Simulation summary

With r²SCAN, we obtain for Zr₃Mn₂Cu (space group P4/mmm) a net moment of 0.79 μB/atom. With r²SCAN, we obtain for ZnMnSnS₄ (space group Imma) a net moment of 0.00 μB/atom. With r²SCAN, we obtain for NpPu2As2N2 (space group C2/m) a net moment of 1.57 μB/atom. With r²SCAN, we obtain for CaInSn₂ (space group P4/mmm) a net moment of 0.00 μB/atom. With r²SCAN+U, we obtain for Sr₂MnHfO₆ (space group I4/m) a net moment of 0.00 μB/atom. Calculations on HfTe₄ (space group P4/mcc) with optB86b-vdW yield a net moment of 0.00 μB/atom. With r²SCAN+U, we obtain for CsNaWF₆ (space group P3̄1c) a net moment of 0.22 μB/atom. With r²SCAN, we obtain for FeRhSn₄ (space group I422) a net moment of 0.00 μB/atom. Calculations on Cs₂Cu(CO₃)₂ (space group Fdd2) with r²SCAN+U yield a net moment of 0.00 μB/atom. Calculations on V5W2Fe (space group I4/mmm) with r²SCAN yield a net moment of 0.00 μB/atom. Calculations on Ba2SrMg (space group P4/mmm) with r²SCAN yield a net moment of 0.10 μB/atom. With r²SCAN+U, we obtain for Cs₂MnSn₃O₈ (space group R3m) a net moment of 0.00 μB/atom.